Computed values

Formula; Space group; Theory; Unit cell volume [Å³]; Number of formula units Z
Sr₂IrIn₈ intermetallic; No. 123; DFT-r2SCAN; 282.5; 1